Computed values

LaBi2Cu2O4Te2 (I4/mmm) by r²SCAN+rVV10 => elastic stiffness constant C11 135 GPa, elastic stiffness constant C12 66.1 GPa, elastic stiffness constant C13 36.6 GPa, elastic stiffness constant C33 79.7 GPa, elastic stiffness constant C44 27.8 GPa, elastic stiffness constant C66 50.6 GPa
Ti3O5(SeO3) (P1), electrons as charge carriers by r²SCAN with spin–orbit coupling => S (300 K, doping 1e+18 cm⁻³) -599 μV K⁻¹, S (300 K, doping 1e+19 cm⁻³) -402 μV K⁻¹, S (300 K, doping 1e+20 cm⁻³) -214 μV K⁻¹, S (300 K, doping 1e+21 cm⁻³) -84 μV K⁻¹